Simulation summary

At the r2SCAN+rVV10 with HSE06 band edges level, a tetragonal MoO2(001)/tetragonal BAsO4(100) stack (remark: this method failed a lab check: a barrier's change between two metals on one substrate) shows a barrier height ΦBn of 2.65 eV and a barrier height ΦBp of 4.10 eV.
At the r2SCAN with HSE06 band edges level, 3C-SiC(001) with a HfIr3 overlayer (remark: this method failed its lab check) shows a barrier height ΦBn of 0.52 eV and a barrier height ΦBp of 1.70 eV.
According to r2SCAN+rVV10 with HSE06 band edges, Zn(0001) on top of C(111) (diamond type) has a barrier height ΦBn of 3.79 eV.
At the r2SCAN+rVV10 with HSE06 band edges level, a β-DyH2(111)/rhombohedral CaCO3(10-14) stack (remark: this method failed a lab check: a barrier's change between two metals on one substrate; 4f levels left out) shows a barrier height ΦBn of 1.82 eV and a barrier height ΦBp of 5.31 eV.
At the r2SCAN+rVV10 with HSE06 band edges level, a cubic Mo3Ga(100)/rhombohedral Fe2O3(10-11) stack (remark: this method failed a lab check: a barrier's change between two metals on one substrate) shows a barrier height ΦBn of 1.08 eV and a barrier height ΦBp of 2.36 eV.
At the r2SCAN+rVV10 with HSE06 band edges level, W(110) on YVO4(110) (zircon structure) shows a barrier height ΦBn of 0.43 eV.
According to r2SCAN+rVV10 with HSE06 band edges, a trigonal ZrTe2(0001)/antiferroelectric PbZrO3(011) stack (remark: this method failed a lab check: a barrier's change between two metals on one substrate) has a barrier height ΦBn of 2.07 eV and a barrier height ΦBp of 1.47 eV.
According to r2SCAN+rVV10 with HSE06 band edges, P63/mmc C(0001) on I4/mmm KAgO(110) (remark: this method failed a lab check: a barrier's change between two metals on one substrate) has a barrier height ΦBn of 2.13 eV and a barrier height ΦBp of 0.834 eV.